Ti5Nb (P2/m) by r2SCAN meta-GGA → conventional cell volume 104.7 Å³, number of atoms in the cell 6